When MoNbW$_{5}$ (Cm) is calculated with PBEsol+DMFT, the electronic heat capacity coefficient γ is 5.887 mJ/(mol K²).